Calculated properties

Formula  Space group  Case  Method  Remark  Result
β-Si₃N₄  P6₃/m  holes  PBEsol on HSE06 bands  The power factor isn't converged with the carriers' mesh of wavevectors  drift mobility at 300 K (a) 150 cm²/(V s); drift mobility at 300 K (c) 84 cm²/(V s)
wurtzite ZnSe  P63mc  holes  PBEsol on HSE06 bands + spin-orbit coupling  -  drift mobility at 300 K 66 cm²/(V s); weighted mobility at 300 K 37 cm²/(V s); diffusion coefficient at 300 K 1.7 cm²/s; momentum relaxation time at 300 K 30 fs; acoustic branches share of resistance to nearest 5 percent 5; conductivity mass at 300 K 0.81 m_e